Computed values

1. orthorhombic Ca2BiI (Imma, orthorhombic): PBEsol energy relative to the R-3m order 26.02 meV/atom